Calculated properties

crystal & space group & theory & result \\
\hline
Rb2CeBr8 & C2/m & r2SCAN+rVV10 & hole effective density of states (Nv) at room temperature 1.6e+20 cm^-3; energy offset between the first and second valence bands 0.43 eV \\
RbBaVF6 & P3m1 & r2SCAN+U & hole effective density of states (Nv) at room temperature 1.6e+21 cm^-3; valence-band separation Ev1 − Ev2 within the VBM spin channel 0.02 eV \\
SrCa7Mn6Cr2O23 & P1 & r2SCAN+U & hole effective density of states (Nv) at room temperature 6.4e+20 cm^-3; valence-band separation Ev1 − Ev2 within the VBM spin channel 0.01 eV; absolute energy difference between the majority- and minority-spin VBMs 0.99 eV \\
Na3Tl3CrBr8 & C2/m & r2SCAN+U+rVV10 & hole effective density of states (Nv) at room temperature 1.5e+20 cm^-3; valence-band separation Ev1 − Ev2 within the VBM spin channel 0.73 eV; absolute energy difference between the majority- and minority-spin VBMs 0.85 eV \\
Rb4LaU3Te8 & R-3m & r2SCAN+rVV10 & hole effective density of states (Nv) at room temperature 2.4e+19 cm^-3; valence-band separation Ev1 − Ev2 within the VBM spin channel 0.12 eV; absolute energy difference between the majority- and minority-spin VBMs 1.61 eV \\
AmTa2O7 & C2/m & r2SCAN & hole effective density of states (Nv) at room temperature 2.7e+20 cm^-3; valence-band separation Ev1 − Ev2 within the VBM spin channel 0.08 eV; absolute energy difference between the majority- and minority-spin VBMs 0.52 eV \\
Fe2NbV3(PO4)6 & P1 & r2SCAN+U & hole effective density of states (Nv) at room temperature 8.8e+20 cm^-3; valence-band separation Ev1 − Ev2 within the VBM spin channel 0.07 eV; absolute energy difference between the majority- and minority-spin VBMs 0.04 eV \\
Mn5Cr4O12 & P-1 & r2SCAN+U & hole effective density of states (Nv) at room temperature 1.1e+20 cm^-3; valence-band separation Ev1 − Ev2 within the VBM spin channel 0.12 eV; absolute energy difference between the majority- and minority-spin VBMs 0.59 eV \\
Cd2Mn3O8 & C2/m & r2SCAN+U & hole effective density of states (Nv) at room temperature 1.5e+20 cm^-3; valence-band separation Ev1 − Ev2 within the VBM spin channel 0.15 eV; absolute energy difference between the majority- and minority-spin VBMs 0.34 eV \\